First-principles data

Pt5Te7 (#156) | r²SCAN+D4 | cell volume V (Z = 1): 282.2 Å³
MnNi5P (#123) | HSE06 hybrid DFT (remark: doubtful) | unit cell volume: 81.59 Å³ | number of formula units Z: 1
NiAu2In (#139) | DFT (PBEsol) | volume of the unit cell (Z = 2): 128.7 Å³
InGa2AlAs4 (#25) | r²SCAN+D3(BJ)-ATM | cell volume: 190.8 Å³ | number of formula units Z: 1
InY2Pd3 (#123) | r2SCAN meta-GGA | volume of the unit cell: 120.9 Å³ | number of formula units Z: 1
Sb2Te3 (Pnma) | PET-OMat-S+D3(BJ) (machine-learned potential) | unit-cell volume (20 atoms): 636.1 Å³ | volume per atom: 31.81 Å³
Ta2SiGe (#10) | DFT (PBEsol) | volume of the conventional unit cell (4 atoms): 63.67 Å³ | volume per atom: 15.92 Å³
Pb2Sn2N3F3 (Pmmm) | SevenNet-l3i5 (machine-learned potential) | unit cell volume (Z = 1): 151.2 Å³
CeSbTe (#129) | DFT (PBEsol) | unit-cell volume: 168.7 Å³ | number of atoms in the cell: 6 | volume per atom: 28.12 Å³
YSc8 (#139) | PET-OMat-S (machine-learned potential) | unit cell volume: 458.5 Å³ | number of formula units Z: 2
Zr2Co3Si4 (Cmce) | PET-OMat-S (machine-learned potential) | unit-cell volume (Z = 4): 486.7 Å³
InGa2NpI6 (#146) | r²SCAN+U | unit cell volume (hexagonal axes, Z = 3): 1319 Å³
Mg2ScAl3O8 (Cm) | HSE06 hybrid DFT | volume of the conventional unit cell (28 atoms): 254.2 Å³
cesium peroxide (#71) | r²SCAN+rVV10 | cell volume (8 atoms): 203.4 Å³
K4W2O6S2·3H2O (C2/c) | r²SCAN+rVV10 | unit cell volume: 1466 Å³ | number of atoms in the cell: 92
CsCl-type rhodium aluminide | MACE-MPA-0 (machine-learned potential) | volume of the unit cell (2 atoms): 27.03 Å³